First-principles data

Within r2SCAN+rVV10, In$_{2}$ZnCl$_{4}$ [P2$_{1}$] is found to have a V$_{zz}$(Zn) of -1.11 ×10²¹ V/m², an asymmetry parameter η of the Zn EFG tensor of 0.69, an absolute value of the nuclear quadrupole coupling constant of zinc of 3.27 MHz and a highest-frequency Zn NQR line of 0.911 MHz.
PrNbO4 [C2/c] was studied in HSE06 hybrid DFT (remark: 4f levels left out), where its calculated band gap E$_{g}$ equals 5.4 eV.
Within DFT (PBEsol), PdTe2 [P-3m1] (+1% uniaxial strain along [11-20]) (remark: without LO-TO splitting) is found to have a highest optical phonon frequency at Γ of 184 cm^-1.
La2YNi4Ga2 [C2/m] was studied in r2SCAN meta-GGA, where its interband ε$_{2}$ at 0.5 eV equals 85, its interband ε$_{2}$ at 0.75 eV equals 59, its interband ε$_{2}$ at 1 eV equals 37, its interband ε$_{2}$ at 1.25 eV equals 25, its interband ε$_{2}$ at 1.5 eV equals 22 and its interband ε$_{2}$ at 2 eV equals 20.
Within MACE-MPA-0 (machine-learned potential), SrCaPt3Zn [R3m] (-0.75% uniaxial strain along [1-100]) is found to have a minimum optical phonon frequency ω$_{min}$ at the Γ point (imaginary modes negative) of 72.69 cm^-1.
Within DFT (PBEsol), HgBaKSb [F$\bar{4}$3m] is found to have a mean atomic volume of 34 A^3/atom.
Within r2SCAN+rVV10, Pm-3m LaPd3(110) on F-43m AlSb(110) is found to have a minimum interfacial distance of 2.53 Å and a dipole potential step across the interface of -0.605 eV.
Within HSE06 hybrid DFT, the neutral Si vacancy (VSi) in FeScSi [P4/nmm] (24-atom supercell, referenced to the pure elements) (remark: doubtful: it includes the strain energy of another functional's geometry) is found to have a formation enthalpy of 1.1 eV.